Computed values

At the DFT-PBEsol level, paraelectric lithium niobate shows a unit cell volume (hexagonal axes) of 316.5 Å³ and a number of formula units Z of 6.

At the DFT-r2SCAN level, Ni4CdBi in F-43m shows a unit cell volume of 342.0 Å³, a number of atoms in the cell of 24 and a volume per atom of 14.25 Å³.

According to LDA+U, Ta3VN4O4 in Cm has a unit cell volume (Z = 2) of 302.0 Å³.

According to r²SCAN+rVV10, CaEuSb in I4/mmm has a unit cell volume of 387.6 Å³ and a number of atoms in the cell of 12.

According to r²SCAN+rVV10, Na8Si(SO4)6 in P-3 has a unit cell volume (39 atoms) of 488.7 Å³.

At the DFT-PBE level, NiAl (nickel monoaluminide) in P2_13 shows a unit cell volume (8 atoms) of 99.15 Å³.

According to PET-OMat-S (machine-learned potential), Bi3SbS2Te4 in Cm (remark: doubtful: it relaxed to a cell whose proportions differ from the given one's by over 8%) has a unit cell volume of 699.8 Å³ and a number of formula units Z of 2.

According to DFT-PBEsol, NiZnAs in F-43m has a unit cell volume (12 atoms) of 175.3 Å³.

According to DFT-HSE06, Ca3Al2O6 (tricalcium aluminate) in R-3 has a unit cell volume (hexagonal axes, Z = 18) of 2703 Å³.

At the GFN1-xTB (tight binding) level, Ga6P5As in C222 shows a unit cell volume (24 atoms) of 545.5 Å³.

At the DFT-HSE06 level, YIn(BO3)2 in R-3 shows a unit cell volume (hexagonal axes, 30 atoms) of 334.8 Å³ and a volume per atom of 11.16 Å³.

According to r²SCAN+rVV10, Ba3Sc2Bi4 in C2/m has a unit cell volume of 697.5 Å³ and a number of atoms in the cell of 18.

According to DFT-PBEsol, BAl7N8 in Cm has a unit cell volume (Z = 2) of 316.3 Å³.

According to DFT-HSE06, half-Heusler TiPdSn has a unit cell volume (Z = 4) of 232.3 Å³ and a volume per atom of 19.36 Å³.

At the DFT-r2SCAN level, CuSbCl4 in I4_1/a shows a unit cell volume (24 atoms) of 541.2 Å³.

At the DFT-PBE level, BiIn3O6 in R3 shows a unit cell volume (hexagonal axes, Z = 3) of 421.1 Å³ and a volume per atom of 14.04 Å³.

According to OFR2, TiNb3 in Immm has a unit cell volume (Z = 2) of 139.3 Å³.

According to DFT-HSE06, ordered NaInAs0.75P0.25 in P1 has a unit cell volume of 319.5 Å³ and a number of atoms in the cell of 12.

According to MACE-MPA-0+D3(BJ) (machine-learned potential), Ga2TeSe in P3m1 has a unit cell volume of 430.0 Å³ and a number of formula units Z of 4.

At the DFT-PBEsol level, ScInY2N4 in Cm shows a unit cell volume of 209.9 Å³ and a number of formula units Z of 2.

At the r²SCAN+U level, KCu2MnO6 in R-3 shows a unit cell volume (hexagonal axes, Z = 3) of 413.1 Å³ and a volume per atom of 13.77 Å³.

According to PET-OMat-S (machine-learned potential), hexagonal CoNiP in P-62m has a unit cell volume (9 atoms) of 97.14 Å³.

According to MACE-MPA-0 (machine-learned potential), MgSbS in Pmn2_1 has a unit cell volume (Z = 2) of 139.0 Å³.

At the DFT-PBE level, BP (boron phosphide) in P-6m2 shows a unit cell volume of 20.84 Å³ and a number of formula units Z of 1.